## orthorhombic Y1 Zr1 in No. 63
DFT-r2SCAN results
calculated band gap: 0.00 eV

## orthorhombic Cl1 Lu1 Se1 in No. 59
rev-vdW-DF2 results
formation energy: -2.07 eV/atom

## InBi3 in C222
r2SCAN+rVV10 results
plasma frequency: 7.28 eV
rms Fermi velocity: 11.2 ×10⁵ m/s
resistivity times mean free path: 11.1 ×10⁻¹⁶ Ω m²
lowest plasma frequency: 7.01 eV
highest plasma frequency: 7.57 eV
resistivity times mean free path along best axis: 10.7 ×10⁻¹⁶ Ω m²

## trigonal Cr1 O6 Sc1 Te1 in No. 163, at 600 K
r2SCAN+U results
lattice thermal conductivity: 6.5 W/(m K)
isotopically pure lattice thermal conductivity: 6.6 W/(m K)
lattice thermal conductivity in 100 nm grains: 4.8 W/(m K)
lattice thermal diffusivity: 1.9 mm²/s
isochoric heat capacity: 3.37 MJ/(m³ K)
heat capacity weighted anharmonic linewidth percent of frequency: 2.0

## orthorhombic Ge1 Li2 O4 Zn1 in No. 31
DFT-r2SCAN results
mean Bader basin volume (Li): 3.0 Å³
mean Bader basin volume (Zn): 10.7 Å³
mean Bader basin volume (Ge): 7.8 Å³
mean Bader basin volume (O): 15.3 Å³

## Mo5Ge3 in I4/mcm
DFT-r2SCAN results
bulk modulus: 231 GPa

## Tl2TeCl4Br2 in I4/mmm
LAK results
hole mass (harmonic mean over directions): 1.554 m_e

## crystalline VN in contact with ZrO2, with 2 interfacial O atoms per nm²
r2SCAN with HSE06 band edges results
remark: a learned potential made the glass; doubtful
hole barrier: 3.446 eV